{"compound": "KLiPu2O4", "space_group": "#63", "method": "r2SCAN+U", "volume of the conventional unit cell [Å³]": 501.1, "number of formula units Z": 4}
{"compound": "BaSiN2", "space_group": "#64", "method": "DFT-r2SCAN", "volume of the conventional unit cell (32 atoms) [Å³]": 487.7}
{"compound": "Mg3Hg4Se2Te5", "space_group": "#160", "method": "DFT-PBEsol", "volume of the conventional unit cell (hexagonal axes, Z = 3) [Å³]": 1344, "volume per atom [Å³]": 32.00}
{"compound": "C11H12N2O3S", "space_group": "#2", "method": "r2SCAN+rVV10", "volume of the conventional unit cell [Å³]": 543.5, "number of formula units Z": 2, "volume per atom [Å³]": 9.370}
{"compound": "Sr2IrNbO6", "space_group": "#11", "method": "DFT-r2SCAN", "volume of the conventional unit cell [Å³]": 253.0, "number of formula units Z": 2}
{"compound": "tetragonal sodium tetrahydroborate", "space_group": "#137", "method": "DFT-r2SCAN", "volume of the conventional unit cell (12 atoms) [Å³]": 105.7}
{"compound": "BeHg4STe4", "space_group": "Imm2", "method": "DFT-r2SCAN", "volume of the conventional unit cell [Å³]": 611.3, "number of formula units Z": 2}
{"compound": "SrNi2Pt3", "space_group": "#191", "method": "DFT-r2SCAN", "volume of the conventional unit cell (Z = 1) [Å³]": 101.5, "volume per atom [Å³]": 16.92}